Calculations on Tm on La's site in La2O2Se (P-3m1) (in the growth that favours it most) with r2SCAN with HSE06 band edges yield a ΔEf(q = +1) with the Fermi energy at the VBM of 0.29 eV, a ΔEf(q = 0) with the Fermi energy at the VBM of 0.46 eV and a ΔEf(q = -1) with the Fermi energy at the VBM of 3.54 eV. With r2SCAN with HSE06 band edges, we obtain for a Mg monovacancy (VMg) in orthorhombic CrMgO4 (Cmcm, #63) (μi fixed by the host's decomposition phases) (remark: further charges may be stable) a ΔEf(q = +2) with the Fermi energy at the VBM of 4.14 eV, a ΔEf(q = +1) with the Fermi energy at the VBM of 4.50 eV, a ΔEf(q = -1) with the Fermi energy at the VBM of 6.36 eV and a ΔEf(q = -2) with the Fermi energy at the VBM of 7.93 eV. With r2SCAN with HSE06 band edges, we obtain for Be on Ge's site in Be2Ge2AsP3 (C2) (in the growth that favours it most) (remark: further charges may be stable) a ΔEf(q = 0) with the Fermi energy at the VBM of 1.98 eV, a ΔEf(q = -1) with the Fermi energy at the VBM of 2.02 eV and a ΔEf(q = -2) with the Fermi energy at the VBM of 2.16 eV. With r2SCAN with HSE06 band edges, we obtain for interstitial Sc in Sc2S3 (C2/m) (in the growth that favours it most) a ΔEf(q = +3) with the Fermi energy at the VBM of -4.84 eV, a ΔEf(q = +2) with the Fermi energy at the VBM of -3.06 eV, a ΔEf(q = +1) with the Fermi energy at the VBM of -1.21 eV and a ΔEf(q = 0) with the Fermi energy at the VBM of 0.69 eV. Calculations on Ni on Mg's site in Mg3HgO4 (Cmmm) (site 2a at 0 0 0, in equilibrium with the phases into which the crystal would decompose) with r2SCAN with HSE06 band edges yield a ΔEf(q = +2) with the Fermi energy at the VBM of -1.96 eV. With r2SCAN+rVV10 with HSE06 band edges, we obtain for a Te monovacancy (VTe) in triclinic TaTe4I (P-1, #2) (Wyckoff 2i, x = 0.12, y = 0.33, z = 0.67, at equilibrium with the decomposition phases) (remark: further charges may be stable) a ΔEf(q = +2) with the Fermi energy at the VBM of 0.14 eV, a ΔEf(q = 0) with the Fermi energy at the VBM of 0.74 eV and a ΔEf(q = -2) with the Fermi energy at the VBM of 1.95 eV. With r2SCAN with HSE06 band edges, we obtain for a N monovacancy (VN) in wurtzite-derived CdGeN2 (4a site (0.11, 0.16, 0.42), in equilibrium with the host's decomposition products) (remark: further charges may be stable) a ΔEf(q = +3) with the Fermi energy at the VBM of -1.06 eV, a ΔEf(q = +2) with the Fermi energy at the VBM of -0.45 eV, a ΔEf(q = +1) with the Fermi energy at the VBM of 0.10 eV and a ΔEf(q = 0) with the Fermi energy at the VBM of 2.35 eV. With r2SCAN with HSE06 band edges, we obtain for a Fe-for-Ga substitution (FeGa) in tetragonal AlGaSrS4 (P4/nbm, #125) (growth conditions most conducive to defect formation) a ΔEf(q = +2) with the Fermi energy at the VBM of 0.06 eV, a ΔEf(q = +1) with the Fermi energy at the VBM of -0.14 eV, a ΔEf(q = 0) with the Fermi energy at the VBM of 0.30 eV, a ΔEf(q = -1) with the Fermi energy at the VBM of 2.75 eV and a ΔEf(q = -2) with the Fermi energy at the VBM of 6.97 eV.